Calculated properties

Task: estimate the HSE06 result for Si(110)/NiSi$_2$(110) heterointerface with Al atoms occupying Si sites (1.59 × 10¹⁴ atoms per square centimeter) (remark: the reference site may not be converged; an idealized interface; the same calculation in r2SCAN failed its lab check).
Answer: ΔE$_{seg}$ (bulk Si → interface) -2.11 eV, ΔE$_{seg}$ (NiSi$_2$ bulk → interface) 0.03 eV and dopant energy difference (NiSi$_2$ interior minus Si interior) -2.15 eV

Q: What does r²SCAN+rVV10 give for Cs$_2$Ge$_2$Se$_5$ (#15)?
A: The electron mass 5° off the ab-plane normal is 0.83 m₀ and the conduction-band effective mass normal to that direction is 0.44 m₀.

Q: What does r²SCAN give for Sc$_2$NbGa$_3$ (#65)?
A: The density of states at the Fermi level is 0.57 per eV per atom.

Q: What does r²SCAN give for ScNiBC (#129)?
A: The avg. imaginary dielectric constant from band-to-band transitions (800–2500 nm) is 27.9, the spectrally averaged (700–1350 nm) volume-normalised absorption of a small nanosphere in water is 5.4 μm² per μm³ and the spectrally averaged (400–700 nm) volume-normalised absorption of a small nanosphere in water is 14.7 μm² per μm³.

Q: What does BLYP give for AgAuCu$_4$I$_4$Br$_4$ (#44) (remark: doubtful: it includes the strain energy of another functional's geometry)?
A: The E$_f$ is -0.29 eV/atom.

Q: What does rev-vdW-DF2 give for Hf4PbGeAs6 (I-42m)?
A: The E$_f$ is -0.56 eV/atom.

Task: estimate the r²SCAN result for SrAuGe (P63/mmc).
Answer: density of states at the Fermi level 0.51 per eV per atom

Task: estimate the r²SCAN+rVV10 result for a P$\bar{6}$m2 WN(0001)/P2$_1$/c MoO$_2$(100) stack.
Answer: work of separation 3.29 J/m^2, shortest interfacial contact distance 1.95 Å and interfacial contact potential 0.98 eV

Task: estimate the HSE06 result for a neutral Ru vacancy defect (4-fold site) in Lu$_4$Ru$_7$Ge$_6$ (#229) (34-atom simulation cell).
Answer: electronic density of states near the Fermi level (within about 0.4 eV) 0.494 states/eV per atom

Q: What does r²SCAN give for the (111) facet of Ti$_2$Si (#140)?
A: The vacuum work function is 3.92 eV.

Task: estimate the r²SCAN result for NaYO2 (R-3m).
Answer: mass per unit volume 4.33 g/cm^3, formation energy ΔE$_{cp}$ relative to the most competing phases 10 meV atom⁻¹ and cohesive energy 5.76 eV/atom

Q: What does OFR2 give for Cs$_2$BaH$_4$ (#139)?
A: The harmonic average of the effective mass of holes over crystal directions is 1.190 m₀.

Task: estimate the r²SCAN+rVV10 result for C2H10Ce2F10N2 (C2/c).
Answer: B/G ratio 2.57, v$_l$ 4.85 km s⁻¹, transverse sound velocity 2.45 km s⁻¹, average elastic wave velocity v$_m$ 2.75 km s⁻¹, characteristic Debye temperature Θ 390 K and minimum phonon thermal conductivity 1.2 W m-1 K-1

Q: What does r²SCAN give for RuNi$_3$ (#139)?
A: The lowest zone-centre optic mode frequency (negative when imaginary) is 201.3 cm⁻¹.

Task: estimate the r²SCAN result for LaY$_2$Al$_6$ (#191).
Answer: E$_f$ -0.51 eV/atom

Task: estimate the r²SCAN result for CaTiIr$_2$Si (#119).
Answer: shear elastic modulus 37.9 GPa, elastic modulus (E) 105 GPa, Poisson's ratio 0.38, mass per unit volume 9.26 g/cm^3, bulk modulus 145 GPa and universal elastic anisotropy index 0.72